Simulation summary

At the r²SCAN level, monoclinic Y2GeO5 (yttrium oxyorthogermanate) (P21/c, monoclinic) shows a mean onsite force constant of the yttrium atoms of 237 N/m, a mean onsite force constant of the germanium atoms of 580 N/m and a mean onsite force constant of the oxygen atoms of 223 N/m. At the r2SCAN + SOC level, SrAg2SnSe2S2 (C2) (remark: The undoped crystal's own electrons and holes change the coefficient by 10 μV/K or more up to 10¹⁸ per cm³ at 600 K and up to 10¹⁹ at 900 K, and the second set's often at heavier doping and lower temperature too. Those values hang on the gap, and on giving electrons and holes the same relaxation time. r2SCAN usually makes a gap too narrow. HSE06 gives these bands a gap of 0.83 eV) shows a σ/τ in the direction of maximum conductivity at zero doping and T = 300 K of 0.0010 ×10¹⁸ per Ω m s, a σ/τ in the direction of maximum conductivity at zero doping and T = 600 K of 0.099 ×10¹⁸ per Ω m s, a σ/τ in the direction of maximum conductivity at zero doping and T = 900 K of 0.57 ×10¹⁸ per Ω m s, an undoped σ/τ along the second-best conducting axis at 300 K of 0.00082 ×10¹⁸ per Ω m s, an undoped σ/τ along the second-best conducting axis at 600 K of 0.078 ×10¹⁸ per Ω m s and an undoped σ/τ along the second-best conducting axis at 900 K of 0.45 ×10¹⁸ per Ω m s. At the PBEsol level, tetragonal AgIn5S4Se4 (P-42m, tetragonal) shows a heat of formation of -0.5 eV/atom. According to r²SCAN, monoclinic Au3AlSn2 (Pm, monoclinic) has a heat of formation of -0.1 eV/atom.